Calculated properties

According to mTASK, Hf3V3C5N (space group P4/mmm, tetragonal) (remark: doubtful) has a magnetization M of 0.2 μB per atom.

According to HISS, MnNiSn (space group P63/mmc, hexagonal) (in the unit cell of MnNiGe) has a magnetization M of 1.3 μB per atom.

According to r²SCAN+rVV10, PuCdSb2 (space group P4/nmm, tetragonal) has a magnetization M of 0.0 μB per atom.

At the optB88-vdW level, L12 Fe3Pt (uniaxial strain ε = +4.5% along [110]) shows a magnetization M of 2.1 μB per atom. When unstrained Fe3Pt (Cu3Au (L1_2) type, ordered, Pm-3m) is measured, the saturation moment per atom is 2.2 μB (extrapolated to 0 K, magnetization).

According to r²SCAN, WMn3Ni12 (space group Im-3m, cubic) has a magnetization M of 1.0 μB per atom.

According to r²SCAN, Ta2CoRu5B2 (space group P4/mbm, tetragonal) has a magnetization M of 0.4 μB per atom.

At the HSE level, CrSCl (space group Pmmn, orthorhombic) (biaxial ε∥ = -1%, (001) plane) shows a magnetization M of 1.0 μB per atom.

According to r²SCAN+U, Ti3VO8 (space group C222) has a magnetization M of 0.1 μB per atom.